- In3 La3 Zn8 (Immm, no. 71): r²SCAN elastic constant (C44) 44.5 GPa, elastic constant (C55) 37.5 GPa, elastic constant (C66) 49.1 GPa
- Al1 Au1 Ca1 (Pnma, no. 62): r²SCAN elastic constant (C44) 54.8 GPa, elastic constant (C55) 24.3 GPa, elastic constant (C66) 27.3 GPa
- YCu4Ga (Cmmm): r²SCAN elastic constant (C11) 183 GPa, elastic constant (C12) 82.2 GPa, elastic constant (C13) 87.4 GPa, elastic constant (C22) 193 GPa, elastic constant (C23) 80.2 GPa, elastic constant (C33) 213 GPa
- NbSb2 (C2/m): r²SCAN elastic constant (C44) 100 GPa, elastic constant (C55) 71.7 GPa, elastic constant (C66) 65.3 GPa, elastic constant (C15) 5.8 GPa, elastic constant (C25) 13.7 GPa, elastic constant (C35) -10.0 GPa
- Cr5 O18 Sr9 (Cmc2₁, no. 36): r2SCAN+U elastic constant (C11) 217 GPa, elastic constant (C12) 67.8 GPa, elastic constant (C13) 69.8 GPa, elastic constant (C22) 214 GPa, elastic constant (C23) 69.2 GPa, elastic constant (C33) 212 GPa
- Au1 H3 Rb2 (C2/c, no. 15): r²SCAN elastic constant (C11) 22.5 GPa, elastic constant (C12) 8.6 GPa, elastic constant (C13) 11.0 GPa, elastic constant (C22) 14.0 GPa, elastic constant (C23) 8.6 GPa, elastic constant (C33) 21.9 GPa
- Co2 Ge1 Y6 (Immm, no. 71): r²SCAN elastic constant (C11) 96.4 GPa, elastic constant (C12) 30.7 GPa, elastic constant (C13) 43.0 GPa, elastic constant (C22) 103 GPa, elastic constant (C23) 37.5 GPa, elastic constant (C33) 87.0 GPa
- Co1 F2 (Pnma, no. 62): r2SCAN+U elastic constant (C11) 67.2 GPa, elastic constant (C12) 29.0 GPa, elastic constant (C13) 15.3 GPa, elastic constant (C22) 148 GPa, elastic constant (C23) 26.7 GPa, elastic constant (C33) 28.3 GPa
- F6 Ni1 Pt1 (R3̄, no. 148): r2SCAN+U elastic constant (C15) 0.8 GPa
- Ba1 O3 Sn2 (C2, no. 5): r²SCAN elastic constant (C46) 2.8 GPa
- La7 Pd1 Pt4 (Cm, no. 8): r²SCAN elastic constant (C46) 0.0 GPa
- Au1 Mg1 Y1 Zn1 (F4̄3m, no. 216): r²SCAN elastic constant (C11) 108 GPa, elastic constant (C12) 65.9 GPa, elastic constant (C44) 35.1 GPa
- Mn3 Ru1 Ta2 (P6₃/mmc, no. 194): r²SCAN elastic constant (C11) 304 GPa, elastic constant (C12) 97.8 GPa, elastic constant (C13) 107 GPa, elastic constant (C33) 375 GPa, elastic constant (C44) 115 GPa
- As6 Cu7 O24 Pb2 (P1̄, no. 2): r²SCAN elastic constant (C44) 41.8 GPa, elastic constant (C55) 44.7 GPa, elastic constant (C66) 34.5 GPa, elastic constant (C14) 2.2 GPa, elastic constant (C15) 1.9 GPa, elastic constant (C16) 19.2 GPa
- Au2 Ir1 La4 Pt1 (P2/m, no. 10): r²SCAN elastic constant (C46) 11.0 GPa
- Mg2 Ni9 Pr1 (R3̄m, no. 166): r²SCAN elastic constant (C11) 229 GPa, elastic constant (C12) 106 GPa, elastic constant (C13) 86.6 GPa, elastic constant (C33) 268 GPa, elastic constant (C44) 66.6 GPa, elastic constant (C14) 10.6 GPa